{"formula": "PbZrO3", "sg": "Imma", "xc": "r²SCAN", "electron density of states mass [m_e]": 0.36, "effective density of conduction states at 300 K [per cm³]": 5.5e+18, "distance to the next conduction band [eV]": 0.95, "hole mass [m_e]": 0.89, "hole density of states mass [m_e]": 1.4, "effective density of valence states at 300 K [per cm³]": 4e+19}
{"formula": "Sr₃Sc₂O₅Se", "sg": "#123", "xc": "r²SCAN", "bulk modulus [GPa]": 91}
{"formula": "Ce₂IrIn₈", "sg": "#123", "case": "(100) surface, outermost layer Ce₂IrIn₃, subsurface 5 In and, on the other side, outermost layer 5 In, subsurface Ce₂IrIn₃", "xc": "r²SCAN", "mean surface energy [J/m²]": 0.96, "mean tensile surface stress averaged over directions [N/m]": 1.2}
{"formula": "La₂Pd₃Si", "sg": "#25", "xc": "r²SCAN", "elastic constant (C44) [GPa]": 12.7, "elastic constant (C55) [GPa]": 24.9, "elastic constant (C66) [GPa]": 24.2}
{"formula": "Ca₃Ni₆Ge₂", "sg": "#229", "xc": "r²SCAN", "energy above hull [meV/atom]": 45, "cohesive energy [eV/atom]": 4.14, "density [g/cm³]": 5.90}
{"formula": "CdInPS", "sg": "#160", "case": "O_P center", "xc": "r2SCAN+rVV10 with HSE06 band edges", "emission width at 300 K (hole capture at charge 0) [eV]": 0.22}
{"formula": "Mn₂Ti₃Sn(PO₄)₆", "sg": "#146", "case": "(101̄4) surface", "xc": "r²SCAN", "remark": "may be polar", "surface energy [J/m²]": 0.5}
{"formula": "Rb₃Y₃HfS₈", "sg": "#166", "xc": "r2SCAN+rVV10", "formation energy [eV per atom]": -2.1}
{"formula": "PdAg₂Au", "sg": "#139", "xc": "r²SCAN", "permittivity at 633 nm (ε1)": -7.6, "permittivity at 633 nm (ε2)": 12}
{"formula": "SrGeO3", "sg": "P21/c", "xc": "r²SCAN", "hole mass (at 5° from the normal to the ab plane) [m_e]": 10, "hole mass (along b) [m_e]": 11, "hole mass (at 5° from a) [m_e]": 13}
{"formula": "K₂IrOs₃O₁₂", "sg": "#5", "xc": "HSE06", "calculated band gap [eV]": 0.1}
{"formula": "perovskite HoVO₃", "case": "T/K = 300", "xc": "r2SCAN+U", "frequency below which heat is carried (50%) [cm-1]": 62, "frequency below which heat is carried (90%) [cm-1]": 268}
{"formula": "a-In₂₅.₇Zn₁₇.₉O₅₆.₄", "xc": "r2SCAN+rVV10", "remark": "a learned potential made the glass", "Cahill-Pohl minimum thermal conductivity at 300 K [W/(m K)]": 0.88, "Cahill-Pohl minimum thermal conductivity at high temperature [W/(m K)]": 0.97, "longitudinal speed of sound [km/s]": 4.88, "transverse speed of sound [km/s]": 2.40}
{"formula": "SrNi₄O₈", "sg": "#166", "case": "(0001) surface", "xc": "band alignment (HSE06, as a correction to r2SCAN+U)", "remark": "about 3.3 eV more on a face of like energy", "barrier for holes from GaAs by HSE06 [eV]": -2.06}
{"formula": "ZnIn₂Se₂S₂", "sg": "#1", "xc": "r2SCAN+rVV10 and r2SCAN", "remark": "signs depend on the cell's orientation", "piezoelectric strain coefficient (d31) [pC/N]": -2.2, "piezoelectric strain coefficient (d32) [pC/N]": 2.1, "piezoelectric strain coefficient (d33) [pC/N]": 0.1, "piezoelectric strain coefficient (d34) [pC/N]": 0.5, "piezoelectric strain coefficient (d35) [pC/N]": -1.2, "piezoelectric strain coefficient (d36) [pC/N]": 8.8}
{"formula": "CH₅N₇O₃", "sg": "#15", "xc": "r2SCAN+rVV10", "field gradient Vzz (C) [×10²¹ V/m²]": 1.29, "field gradient's asymmetry (C)": 0.73}